DFT results

formula; symmetry; system; measured; theory; remark; result
pyrite-type ruthenium dioxide; -; -; bulk modulus 399 GPa (cubic Pa-3); r²SCAN; -; "frequency-pressure slope of the highest phonon mode 3.5 cm-1/GPa; −∂ln ν/∂ln V for the topmost phonon mode 1.50; bulk modulus of elasticity 264 GPa"
half-Heusler ScPtSb; -; Te-on-Sb substitution, Δμ at the growth limit of lowest defect ΔHf; -; r2SCAN with HSE06 band edges; further charges may be stable; defect formation energy E^f for a mid-gap Fermi level 0.85 eV
ZrTa3C4; I4/mmm, #139; -; -; r²SCAN; -; "modulus of elasticity in shear 222 GPa; Young's modulus E 538 GPa"
ScInS3; Cmc21, #36; two-dimensional crystal, thickness 1 layer; -; HSE06+D3; -; cleaving energy 0.24 J m-2
L10 NbIr; -; (100) plane strained biaxially by -1.6%; -; r²SCAN; doubtful; E_strained − E_unstrained 14.11 meV per atom
CoRh2F11; Iba2, #45; -; -; HSE; -; "max abs(m) in Co atomic spheres 2.75 μ_B; max abs(m) in Rh atomic spheres 0.76 μ_B; max abs(m) in F atomic spheres 0.14 μ_B"
Mo3S4; R-3, #148; -; -; G0W0 from r2SCAN; -; "G0W0 band narrowing at the Fermi level (r2SCAN starting point) -2 %; occupied band width W_occ (G0W0 starting from r²SCAN) 6.53 eV; Z(EF) from r2SCAN-based G0W0 0.67"
Al2B4N5P; R3, #146; two-dimensional crystal, thickness 1 layer; -; HSE06+D3; -; cleaving energy 0.36 J m-2